trigonal Cd₂STe (P3m1) by GGA-PBE -> volume of the unit cell (4 atoms) 125.8 Å³, volume per atom 31.45 Å³
orthorhombic ZrHfSi₂O₈ (Pmmm) by SevenNet-0 (machine-learned potential) -> conventional cell volume 128.4 Å³, number of formula units Z 1, volume per atom 10.70 Å³